DFT results

According to r2SCAN+U, CsBaCrF6 (space group Imma) has an energy above the convex hull of 46 meV atom⁻¹ and a calculated density of 4.28 g/cm³. According to r2SCAN meta-GGA, MoSI (space group F-43m) has an enthalpy of formation of -0.7 eV per atom.